{"formula": "TiPdGeSi", "sg": "Pmn21", "xc": "HSE12", "unit cell volume [Å³]": 126.9, "number of atoms in the cell": 8}
{"formula": "hexagonal VMn3Al2C2", "sg": "P6_3/mmc, hexagonal", "xc": "DFT-PBEsol", "unit cell volume (32 atoms) [Å³]": 341.4}
{"formula": "hexagonal SnS", "sg": "P-6m2, hexagonal", "xc": "DFT-PBE", "unit cell volume (Z = 1) [Å³]": 49.71}
{"formula": "tetragonal W3Si4", "sg": "I4/mmm, tetragonal", "xc": "PET-OMAD-S (machine-learned potential)", "unit cell volume (14 atoms) [Å³]": 191.5}